Computed values

formula	symmetry	theory	result
CaO$_6$TeTi	P312	r2SCAN	field gradient Vzz (Ca) -0.74 ×10²¹ V/m²; field gradient's asymmetry (Ca) 0.00; quadrupole coupling size (Ca) 0.729 MHz; highest NQR line (Ca) 0.156 MHz; field gradient Vzz (Ti) 2.19 ×10²¹ V/m²; field gradient's asymmetry (Ti) 0.00
Sc2Ni2Sn	Cmmm	r2SCAN	field gradient Vzz (Sc) -1.90 ×10²¹ V/m²; field gradient's asymmetry (Sc) 0.12; quadrupole coupling size (Sc) 10.1 MHz; highest NQR line (Sc) 2.16 MHz; field gradient Vzz (Ni) 7.10 ×10²¹ V/m²; field gradient's asymmetry (Ni) 0.29
Na<sub>2</sub>SrCoV<sub>2</sub>O<sub>8</sub>	P2<sub>1</sub>/c, #14	r2SCAN+U	field gradient Vzz (Sr) 5.13 ×10²¹ V/m²; field gradient's asymmetry (Sr) 0.43; quadrupole coupling size (Sr) 37.8 MHz; highest NQR line (Sr) 6.20 MHz
TaZr$_3$	Pmmn	r2SCAN	field gradient Vzz (Ta) 6.19 ×10²¹ V/m²; field gradient's asymmetry (Ta) 0.82; quadrupole coupling size (Ta) 474 MHz; highest NQR line (Ta) 94.3 MHz
spinel germanium nitride	-	r2SCAN	field gradient Vzz (N) 4.20 ×10²¹ V/m²; field gradient's asymmetry (N) 0.00; quadrupole coupling size (N) 2.08 MHz; highest NQR line (N) 1.56 MHz
Ca2YCu	P4mm	r2SCAN	field gradient Vzz (Y) 1.80 ×10²¹ V/m²; field gradient's asymmetry (Y) 0.00; field gradient Vzz (Cu) -0.06 ×10²¹ V/m²; field gradient's asymmetry (Cu) 0.00; quadrupole coupling size (Cu) 0.331 MHz; highest NQR line (Cu) 0.166 MHz
AgFO$_2$	C222$_1$	r2SCAN	field gradient Vzz (F) -3.23 ×10²¹ V/m²; field gradient's asymmetry (F) 0.32
BRh$_3$SiY	P$\bar{6}$m2	r2SCAN	field gradient Vzz (Y) 4.82 ×10²¹ V/m²; field gradient's asymmetry (Y) 0.00; field gradient Vzz (Rh) 5.75 ×10²¹ V/m²; field gradient's asymmetry (Rh) 0.32; field gradient Vzz (Si) -2.54 ×10²¹ V/m²; field gradient's asymmetry (Si) 0.00
BaBiRhSb	Cmcm	r2SCAN+rVV10	field gradient Vzz (Ba) -1.64 ×10²¹ V/m²; field gradient's asymmetry (Ba) 0.10; quadrupole coupling size (Ba) 9.34 MHz; highest NQR line (Ba) 4.68 MHz; field gradient Vzz (Rh) -2.36 ×10²¹ V/m²; field gradient's asymmetry (Rh) 0.77
CsFSTl$_2$	P2$_1$/m	r2SCAN+rVV10	field gradient Vzz (Cs) -2.69 ×10²¹ V/m²; field gradient's asymmetry (Cs) 0.12; quadrupole coupling size (Cs) 0.223 MHz; highest NQR line (Cs) 0.048 MHz; field gradient Vzz (S) -2.94 ×10²¹ V/m²; field gradient's asymmetry (S) 0.60
Cu4Zn	C2/m	r2SCAN	field gradient Vzz (Zn) 1.33 ×10²¹ V/m²; field gradient's asymmetry (Zn) 0.10; quadrupole coupling size (Zn) 3.92 MHz; highest NQR line (Zn) 1.17 MHz
thiourea (CH$_4$N$_2$S)	Pnma	r2SCAN+rVV10	field gradient Vzz (S) 21.8 ×10²¹ V/m²; field gradient's asymmetry (S) 0.32; quadrupole coupling size (S) 36.7 MHz; highest NQR line (S) 18.6 MHz
CoCu$_6$S$_8$Sn	F$\bar{4}$3m	r2SCAN	field gradient Vzz (Cu) -0.65 ×10²¹ V/m²; field gradient's asymmetry (Cu) 0.58; quadrupole coupling size (Cu) 3.44 MHz; highest NQR line (Cu) 1.81 MHz; field gradient Vzz (Co) 0.00 ×10²¹ V/m²; field gradient Vzz (Sn) 0.00 ×10²¹ V/m²
C32H36FeN4	P-1	r2SCAN+rVV10	field gradient Vzz (Fe) 15.0 ×10²¹ V/m²; field gradient's asymmetry (Fe) 0.11
Sr(PF6)F	P-1	r2SCAN	field gradient Vzz (Sr) 8.20 ×10²¹ V/m²; field gradient's asymmetry (Sr) 0.54; quadrupole coupling size (Sr) 60.5 MHz; highest NQR line (Sr) 9.84 MHz; field gradient Vzz (P) -1.42 ×10²¹ V/m²; field gradient's asymmetry (P) 0.03
LaMgRh	Pnma	r2SCAN	field gradient Vzz (La) -3.72 ×10²¹ V/m²; field gradient's asymmetry (La) 0.65; quadrupole coupling size (La) 18.5 MHz; highest NQR line (La) 3.80 MHz; field gradient Vzz (Mg) -0.39 ×10²¹ V/m²; field gradient's asymmetry (Mg) 0.51